Computed values

Within r2SCAN+U, monoclinic O$_6$PuRhSr$_2$ in P2$_1$/c, no. 14 is found to have a formation energy of -2.68 eV per atom.

Within HSE, Ir2TiAl4 in R-3m (on the lattice of Ir2CuAl4) is found to have a calculated band gap of 0.00 eV.

Within HSE, the (11$\bar{2}$0) rhombohedral Ga$_2$MgPt$_2$Zn$_2$ surface in R$\bar{3}$m, no. 166 (10.8 Å film) (remark: doubtful: it includes the strain energy of another functional's geometry) is found to have a surface energy of 1.19 J/m².

Within r2SCAN+rVV10, orthorhombic AuBiZn in Cmcm, no. 63 is found to have a density of 11.76 g/cm³, a mean distance to the nearest neighbour of 2.780 Å, a lattice constant a of 3.350 Å, a lattice constant c of 4.137 Å and a mean distance from the Au site to its 12 nearest neighbours of 2.895 Å.

rhombohedral CGe$_8$Sn in R3m, no. 160 was studied in HISS, where its calculated band gap equals 0.00 eV.

Within MACE-MPA-0 (machine-learned potential), β-cuprous aluminate is found to have a lowest optical phonon at the zone centre (negative if imaginary) of 36.15 cm⁻¹.

orthorhombic TiTe$_2$ (titanium ditelluride) in Cmce, no. 64 was studied in rev-vdW-DF2, where its density of states within about 0.2 eV of the Fermi level equals 0.526 states/eV per atom.

Within r²SCAN, cubic Al$_2$NZr$_3$ in P4$_1$32, no. 213 (remark: the magnetic order is undecided) is found to have a net magnetic moment of 0.09 μB per atom.

Sr2PdAu3As4 in P-4m2 was studied in r²SCAN, where its width of hyperbolic range equals 0.00 eV and its mean interband ε2 from 800 to 2500 nm equals 34.

monoclinic AsCoMn$_3$P$_3$ in Pm, no. 6 was studied in r²SCAN, where its resistivity times mean free path along worst axis equals 153 ×10⁻¹⁶ Ω m².

Within r²SCAN, BaSc2Si3O10 in P21/m (at 600 K) is found to have a lattice thermal conductivity within one 100 nm grain (a) of 2.1 W/(m K), a lattice thermal conductivity within one 100 nm grain (b) of 2.1 W/(m K) and a lattice thermal conductivity within one 100 nm grain (c) of 2.2 W/(m K).

Within r2SCAN+rVV10, Bi1 Fr1 O2 in #15 is found to have a field gradient Vzz (Fr) of 21.5 ×10²¹ V/m², a field gradient's asymmetry (Fr) of 0.84, a field gradient Vzz (Bi) of -64.1 ×10²¹ V/m², a field gradient's asymmetry (Bi) of 0.87, a quadrupole coupling size (Bi) of 654 MHz and a highest NQR line (Bi) of 102 MHz.

Within r²SCAN, monoclinic CaGe$_2$O$_7$Zr in C2, no. 5 is found to have a strongest Raman line of 532 cm-1, a strongest Raman line percent of area of 15, a strongest Raman line efficiency of 47 ×10⁻⁹ per cm per sr, a total Raman efficiency of 320 ×10⁻⁹ per cm per sr and a mean electronic permittivity of 3.42.

Within r²SCAN, tetragonal AgAl$_2$Y$_5$ in I4/mcm, no. 140 is found to have a reflectance (450 nm) of 41 %, a reflectance (550 nm) of 52 %, a reflectance (633 nm) of 65 % and a reflectance (650 nm) of 65 %.

Within HSE, monoclinic F$_6$HHgLi$_2$ in C2/m, no. 12 is found to have a calculated band gap of 2.27 eV.

Within GGA-PBEsol, TaNb5N6 in R32 is found to have a formation energy of -1.33 eV per atom.